Calculations on C9H4ClN3S2 (space group P2_1/c) with rVV10 yield a unit-cell volume of 954.1 Å³ and a number of formula units Z of 4. Calculations on GaTi2SeS2 (space group C2) with GGA-PBE yield a unit cell volume (12 atoms) of 206.7 Å³. Calculations on Ga2CuLiS4 (space group C2) with GGA-PBEsol yield a unit cell volume (16 atoms) of 301.7 Å³. Calculations on ThCuBeSi2 (space group I-4m2) with r2SCAN+rVV10 yield a unit cell volume (10 atoms) of 159.8 Å³. With r²SCAN, we obtain for Sn4Ga3ZnBa2 (space group P-4m2) a cell volume of 268.9 Å³, a number of atoms in the cell of 10 and a volume per atom of 26.89 Å³. Calculations on TlEr (space group Pm-3m) with GGA-PBEsol yield a unit cell volume (Z = 1) of 53.26 Å³ and a volume per atom of 26.63 Å³. With optB86b-vdW, we obtain for PdRb2H2 (space group I4/mmm) a unit-cell volume of 229.9 Å³ and a number of atoms in the cell of 10. Calculations on MgPb3S4 (space group R-3m) with HSE yield a conventional cell volume (hexagonal axes, Z = 3) of 582.3 Å³. Calculations on Al4CaSe7 (space group Pmn2_1) with r2SCAN+rVV10 yield a volume of the conventional unit cell of 642.2 Å³ and a number of formula units Z of 2. With PET-MAD-S 1.6 (machine-learned potential), we obtain for PdPt7 (space group Fm-3m) a unit cell volume (32 atoms) of 491.2 Å³. Calculations on BiBa2Te (space group P6_3/mmc) with r2SCAN+rVV10 yield a unit cell volume (Z = 4) of 705.3 Å³. Calculations on Y5Si3C (space group P63/mcm) with MACE-MPA-0 (machine-learned potential) yield a unit cell volume (18 atoms) of 395.4 Å³ and a volume per atom of 21.97 Å³. Calculations on neodymium copper oxide (space group I4/mmm) with GGA-PBEsol yield a cell volume V of 177.9 Å³, a number of formula units Z of 2 and a volume per atom of 12.71 Å³. With GGA-PBEsol, we obtain for HfPtPd2 (space group P4/mmm) a unit cell volume of 62.35 Å³, a number of atoms in the cell of 4 and a volume per atom of 15.59 Å³. Calculations on GaInO3 (space group R32) with PET-OMAD-S (machine-learned potential) yield a cell volume (hexagonal axes) of 336.4 Å³ and a number of formula units Z of 6. Calculations on Ta2NbGe6 (space group C222) with SevenNet-0 (machine-learned potential) yield a unit cell volume of 296.4 Å³ and a number of atoms in the cell of 18. Calculations on AgSrSeBr (space group P4/nmm) with GGA-PBEsol yield a conventional cell volume (Z = 2) of 201.0 Å³. Calculations on B20 CrGe (space group P213) with LDA (remark: doubtful) yield a cell volume V of 100.7 Å³ and a number of atoms in the cell of 8. Calculations on HfPSe (space group Pnma) with r²SCAN yield a unit-cell volume of 302.0 Å³ and a number of atoms in the cell of 12. With r2SCAN+rVV10, we obtain for hexagonal caesium nickel fluoride a cell volume (Z = 2) of 168.9 Å³. Calculations on PdPtSi (space group F-43m) with PET-OMAD-S (machine-learned potential) yield a unit cell volume (Z = 4) of 181.1 Å³. Calculations on type-II clathrate Na2CsSi17 with r²SCAN yield a volume of the conventional unit cell (Z = 8) of 3213 Å³. With GGA-PBEsol, we obtain for Sn2CoLi6 (space group P-62m) a unit cell volume (Z = 1) of 153.4 Å³. Calculations on CuSbBO5 (space group C2/c) with r²SCAN yield a cell volume V (Z = 4) of 333.4 Å³ and a volume per atom of 10.42 Å³. With r2SCAN+U, we obtain for La2NiMnO6 (space group P321) a conventional cell volume of 239.8 Å³ and a number of formula units Z of 2. Calculations on Pd2NiK2O6 (space group C2/m) with r2SCAN+U yield a cell volume of 295.0 Å³ and a number of formula units Z of 2. Calculations on PbSe2O6 (space group P2_1/c) with r²SCAN yield a cell volume V of 291.1 Å³ and a number of atoms in the cell of 18. With GGA-PBE, we obtain for NbRuO4 (space group I-4m2) a volume of the unit cell (Z = 2) of 151.9 Å³. Calculations on Bi4Ba3 (space group Cmcm) with r2SCAN+rVV10 yield a unit cell volume of 1099 Å³ and a number of atoms in the cell of 28. Calculations on Cs2ZnGeTe4 (space group I-42m) with r2SCAN+SOC yield a cell volume V of 607.2 Å³ and a number of atoms in the cell of 16. With r²SCAN, we obtain for La2PdCuAl4 (space group Amm2) a volume of the conventional unit cell (16 atoms) of 336.7 Å³. Calculations on C4H12Cl2CoN20 (space group P4nc) with r2SCAN+rVV10 yield a unit cell volume (78 atoms) of 746.5 Å³ and a volume per atom of 9.570 Å³.